Within r2SCAN meta-GGA, CaGa2SnN4 in I-42m is found to have a bulk modulus B0 of 147 GPa.
Within r2SCAN meta-GGA, tetragonal RuPt2 in I4/mmm is found to have a formation enthalpy of 0.00 eV per atom.
trigonal BaSnV2O8 in P-3 was studied in HSE06 hybrid DFT, where its theoretical minimum direct energy gap equals 5.07 eV, its theoretical band-gap energy (incl. SOC) equals 4.95 eV and its theoretical Eg^dir (with SOC) equals 5.07 eV.
Within r2SCAN meta-GGA, BaBe2H6 in C2/c is found to have a r²SCAN energy gap without spin-orbit interaction of 2.98 eV.
Within r2SCAN meta-GGA, orthorhombic Mg3PtH6 in Cmc21 is found to have a theoretical Eg^dir (with SOC) of 1.94 eV.
Within mTASK, triclinic In2GaAlSb3As in P1 (under biaxial strain of -2% in the (001) plane) is found to have a theoretical band-gap energy of 1.06 eV.
CaIn2GeO6 in R-3 (R-3 order with 40% unlike pairs) was studied in r2SCAN meta-GGA, where its lattice parameter a equals 5.340 Å, its cell parameter along the c axis equals 16.17 Å, its calculated density equals 5.470 g/cm3 and its mean NN distance equals 2.012 Å.
monoclinic PbCuIrO5 in C2/m was studied in r²SCAN+U, where its volume equals 11.9 A^3/atom.
monoclinic MgNiSi2 in P21/m was studied in r2SCAN meta-GGA, where its elastic stiffness constant C46 equals 2.4 GPa.
Within r2SCAN meta-GGA, tetragonal Ti6ZnAl in P4/mmm is found to have an average QTAIM atomic volume of Ti of 14.5 Å^3, an average QTAIM atomic volume of Zn of 21.6 Å^3 and an average QTAIM atomic volume of Al of 22.3 Å^3.
Within r2SCAN meta-GGA, cubic CdMnCr4Se8 in F-43m is found to have a 4d orbital population per Cd atom (occupied states) of 10, a band center ε_4d − E_VBM of occupied Cd states of -8.67 eV, a 3d orbital population per Mn atom (occupied states) of 5.3, a band center ε_3d − E_VBM of occupied Mn states of -3.35 eV, a 3d orbital population per Cr atom (occupied states) of 4.7 and a band center ε_3d − E_VBM of occupied Cr states of -2.30 eV.
monoclinic CsC2AsH6Se2 in C2/c was studied in r2SCAN meta-GGA, where its 5p orbital population per Cs atom (occupied states) equals 6.0, its band center ε_5p − E_VBM of occupied Cs states equals -7.63 eV, its 2p orbital population per C atom (occupied states) equals 3.5, its 4s orbital population per As atom (occupied states) equals 1.3, its band center ε_4s − E_VBM of occupied As states equals -12.31 eV and its 4p orbital population per As atom (occupied states) equals 2.7.
tetragonal Ti4Ni4Ge7 in I4/mmm was studied in r2SCAN meta-GGA, where its calculated density equals 7.41 g/cm3, its decomposition energy (negative if stable) equals 83 meV/atom, its energy of cohesion equals 4.82 eV per atom and its electronic DOS g(EF) equals 0.54 per eV per atom.
Within r²SCAN with spin–orbit coupling, holes in In2SiF6 in Fmmm is found to have a thermopower S with 1e+18 carriers/cm³ at 900 K of 660 μV K⁻¹, a thermopower S with 1e+19 carriers/cm³ at 900 K of 462 μV K⁻¹, a thermopower S with 1e+20 carriers/cm³ at 900 K of 266 μV K⁻¹ and a thermopower S with 1e+21 carriers/cm³ at 900 K of 98 μV K⁻¹.
orthorhombic LuNpPO in Pmc21 was studied in r2SCAN meta-GGA, where its volume equals 22.6 A^3/atom.
o-Ni4B3 was studied in r2SCAN meta-GGA, where its D(EF) equals 0.39 per eV per atom.
CsTlBeBr4 in P21/m was studied in r²SCAN+rVV10, where its energy above the ground-state hull equals 0.0 meV/atom, its energy of cohesion equals 3.27 eV per atom, its calculated density equals 4.95 g/cm3 and its formation energy with SOC equals -1.389 eV per atom.
Within r²SCAN+rVV10, Sr2Sn(001)/Ba2TiSi2O8(100) is found to have an interface separation energy of 1.74 J/m², a minimum interfacial distance of 2.30 Å and an interfacial dipole of -0.06 eV.
Within r²SCAN+rVV10, monoclinic Ba6P2I3Br in C2/m is found to have an elastic stiffness constant C46 of 12.1 GPa.
Within r2SCAN meta-GGA, the neutral Os vacancy in tetragonal Pm2Ni3OsGe4 in P-4m2 (at the Os-rich extreme) is found to have a defect formation energy of 0.55 eV.
GaAlTe3 in Cmc21 was studied in rev-vdW-DF2, where its optical transition energy (median) equals 3.291 eV and its hole eff. mass (directional harmonic avg.) equals 0.496 m0.
The (10-10) surface of NbV2 in P63/mmc (4.4 Å film) was studied in DFT (PBEsol), where its theoretical band-gap energy equals 0.00 eV.
orthorhombic ZnGeAsP in I212121 was studied in r2SCAN meta-GGA, where its κ_lat along the a axis at 300 K from the phonon Boltzmann equation in r2SCAN equals 22.05 W m⁻¹ K⁻¹, its lattice contribution to the thermal conductivity along b at 300 K (Boltzmann transport, r2SCAN meta-GGA) equals 23.13 W m⁻¹ K⁻¹, its phonon thermal conductivity along the c axis at 300 K from r2SCAN Boltzmann transport calculations equals 22.08 W m⁻¹ K⁻¹, its phonon mean free path at 50% cumulative lattice thermal conductivity at 300 K (BTE, r2SCAN) equals 289.9 nm, its isotopically pure average lattice thermal conductivity at 300 K (r2SCAN, BTE) equals 23.34 W m⁻¹ K⁻¹ and its proportion of heat-carrying phonon scattering due to four-phonon interactions in an r2SCAN BTE calculation at 300 K equals 7.8 %.
Sr3TaAs3O in Pnma was studied in r²SCAN+rVV10 and r²SCAN, where its average LO phonon energy equals 25 meV.
Within r2SCAN meta-GGA, tetragonal HfMoGa6 in P4/mmm is found to have a magnetization of 0.026 T and a Fermi-level spin polarization of 30 %.
Within r2SCAN meta-GGA, trigonal potassium indium tungstate in P-3m1 (remark: without LO-TO splitting) is found to have an ω_max(Γ) of 1018 cm^-1.
Within r2SCAN meta-GGA, Co3Ni in P4/mmm is found to have a R(450 nm) of 61 %, a R(550 nm) of 61 %, a R(633 nm) of 66 % and a R(650 nm) of 67 %.
monoclinic HgCrF5 in C2/c was studied in r²SCAN+U, where its theoretical minimum direct energy gap equals 2.33 eV and its theoretical band-gap energy (incl. SOC) equals 2.30 eV.
Within DFT (PBEsol), hexagonal BaTiAs2 in P63/mmc (in the unit cell of BaHfAs2) is found to have a N(E) within ~0.2 eV of EF of 0.313 states/eV per atom.
Within r2SCAN meta-GGA, tetragonal MnNi6Rh in P4/mmm is found to have a volume of 11.4 A^3/atom.
Within r²SCAN with spin–orbit coupling, electrons in the conduction band of triclinic CeHf3O8 in P-1 (remark: The electrons are so heavy that they may hop rather than move in bands, which the calculation assumes) is found to have a thermopower S with 1e+18 carriers/cm³ at 900 K of -887 μV K⁻¹, a thermopower S with 1e+19 carriers/cm³ at 900 K of -689 μV K⁻¹, a thermopower S with 1e+20 carriers/cm³ at 900 K of -491 μV K⁻¹ and a thermopower S with 1e+21 carriers/cm³ at 900 K of -292 μV K⁻¹.
Y3Pt2Al9 in Immm was studied in r2SCAN meta-GGA, where its shortest Pt–Al bond length equals 2.52 Å, its Al–Al nearest-neighbor distance equals 2.63 Å and its shortest Y–Al bond length equals 3.11 Å.